{"compound": "Cs3BiO3", "space_group": "P213", "method": "r2SCAN and r2SCAN+rVV10", "remark": "signs depend on the cell's orientation", "Pockels coefficient (r41) [pm/V]": -0.23}
{"compound": "orthorhombic NiSi", "space_group": "No. 59", "system": "+3% shear strain between [010] and [100]", "method": "BEEF-vdW", "lowest optical phonon at the zone centre (negative if imaginary) [cm⁻¹]": 168.7}
{"compound": "CuAl2 contact on AlN(000-1)", "method": "r2SCAN with HSE06 band edges", "remark": "this method failed its lab check", "electron barrier [eV]": 2.01, "hole barrier [eV]": 3.60}
{"compound": "trigonal BaSrZn2O2Se2", "space_group": "No. 156", "system": "vacant zinc site (Va_Zn), site 1c at 2/3 1/3 0.77", "method": "r2SCAN with HSE06 band edges", "transition level above valence band (+3/+2) [eV]": 0.20, "transition level below conduction band (+3/+2) [eV]": 2.94, "transition level above valence band (+2/0) [eV]": 0.61, "transition level below conduction band (+2/0) [eV]": 2.52, "transition level above valence band (0/-2) [eV]": 1.40, "transition level below conduction band (0/-2) [eV]": 1.73}
{"compound": "tetragonal RaBrF", "space_group": "No. 129", "method": "r2SCAN+rVV10", "field gradient Vzz (F) [×10²¹ V/m²]": -0.43, "field gradient's asymmetry (F)": 0.00}
{"compound": "tetragonal HfV3N4", "space_group": "No. 139", "method": "r2SCAN+D3(BJ)", "formation energy [eV per atom]": -1.3}
{"compound": "triclinic Ta2TiPt2Se10", "space_group": "No. 1", "system": "neutral selenium self-interstitial (Se_i), 30-atom cell, from the pure elements", "method": "r2SCAN+D3(BJ)", "formation energy [eV]": 1.8}
{"compound": "NaInNpCl6", "space_group": "P-31c", "method": "r2SCAN+rVV10", "energy above hull [meV/atom]": 118, "cohesive energy [eV/atom]": 3.77, "density [g/cm³]": 3.54, "formation energy with spin-orbit coupling [eV/atom]": -1.920}
{"compound": "monoclinic La2In3Ge2", "space_group": "No. 12", "method": "DFT (r2SCAN)", "field gradient Vzz (La) [×10²¹ V/m²]": 3.02, "field gradient's asymmetry (La)": 0.17, "quadrupole coupling size (La) [MHz]": 15.0, "highest NQR line (La) [MHz]": 3.21, "field gradient Vzz (Ge) [×10²¹ V/m²]": 6.65, "field gradient's asymmetry (Ge)": 0.70}
{"compound": "tetragonal Sr4Au3Sb", "space_group": "No. 139", "method": "HSE12s+SOC", "calculated band gap [eV]": 0.0}
{"compound": "monoclinic Zr3Fe4As4", "space_group": "No. 6", "method": "DFT (r2SCAN)", "states at the Fermi level [per eV per atom]": 0.29}
{"compound": "rhombohedral IrTe6I3", "space_group": "No. 167", "method": "r2SCAN and r2SCAN+rVV10", "static dielectric constant": 24}
{"compound": "triclinic Ba7Cr(BO3)6", "space_group": "No. 2", "system": "at 600 K", "method": "r2SCAN+U", "lattice thermal conductivity [W/(m K)]": 0.83, "isotopically pure lattice thermal conductivity [W/(m K)]": 0.83, "lattice thermal conductivity in 100 nm grains [W/(m K)]": 0.79, "lattice thermal diffusivity [mm²/s]": 0.33, "isochoric heat capacity [MJ/(m³ K)]": 2.48, "heat capacity weighted anharmonic linewidth percent of frequency": 7.3}
{"compound": "orthorhombic CaY2Ge4O12", "space_group": "No. 67", "system": "at 600 K", "method": "DFT (r2SCAN)", "lattice thermal conductivity [W/(m K)]": 1.9, "isotopically pure lattice thermal conductivity [W/(m K)]": 2.0, "lattice thermal conductivity in 100 nm grains [W/(m K)]": 1.7, "lattice thermal diffusivity [mm²/s]": 0.69, "isochoric heat capacity [MJ/(m³ K)]": 2.82, "heat capacity weighted anharmonic linewidth percent of frequency": 5.0}
{"compound": "rhombohedral HgZn3Se3S", "space_group": "No. 160", "method": "hybrid DFT (HSE06)", "calculated least direct gap [eV]": 1.73, "calculated band gap with spin-orbit coupling [eV]": 1.60}
{"compound": "tetragonal LiSr2CoN2", "space_group": "No. 136", "method": "DFT (r2SCAN)", "isochoric specific heat at 298 K [J/(g K)]": 0.469}
{"compound": "LaGa", "space_group": "Pm-3m", "method": "DFT (r2SCAN)", "bulk modulus [GPa]": 57}
{"compound": "Mg2FeMoO6", "space_group": "P1", "method": "r2SCAN+U shifted to the HSE06 gap", "refractive index at long wavelengths": 2.40, "electronic permittivity": 5.76, "refractive index at 589 nm": 2.14, "birefringence at long wavelengths": 0.199, "birefringence at 589 nm": 0.631, "onset of direct absorption at 1 per μm [eV]": 1.46}
{"compound": "rhombohedral RbCa2O6At", "space_group": "No. 148", "method": "DFT (r2SCAN)", "electron effective mass [electron masses]": 0.76}
{"compound": "TaTi3P2", "space_group": "I4mm", "method": "PET-OMat-S (machine-learned potential)", "formation energy [eV per atom]": -0.9}
{"compound": "Na3Rh3SnO8", "space_group": "R-3m", "method": "r2SCAN shifted to the HSE06 gap", "onset of direct absorption at 1 per μm [eV]": 3.44, "calculated onset above band gap [eV]": 0.32, "onset of direct absorption at 10 per μm [eV]": 3.84, "direct absorption at 589 nm [per μm]": 0.00, "efficiency of an ideal solar cell 0.5 μm thick by direct absorption [%]": 1.6}
{"compound": "trigonal ZrMo2SiC4", "space_group": "No. 156", "method": "PBEsol+DMFT", "largest lasting moment of a d shell in the paramagnet [μB]": 0.123, "largest instantaneous moment of a d shell [μB]": 1.717, "mass enhancement of the quasiparticles": 1.050}
{"compound": "La3Ni2Cu3", "space_group": "Cmcm", "method": "DFT (r2SCAN)", "mean Bader basin volume (La) [Å³]": 23.5, "mean Bader basin volume (Ni) [Å³]": 19.1, "mean Bader basin volume (Cu) [Å³]": 20.2}
{"compound": "high-temperature clinoenstatite (MgSiO3)", "space_group": "C2/c", "system": "interstitial O, in the growth that favours it most", "method": "r2SCAN with HSE06 band edges", "formation energy with Fermi level at valence band top (charge +1) [eV]": 2.12, "formation energy with Fermi level at valence band top (charge 0) [eV]": 3.27, "formation energy with Fermi level at valence band top (charge -1) [eV]": 6.03, "formation energy with Fermi level at valence band top (charge -2) [eV]": 9.14}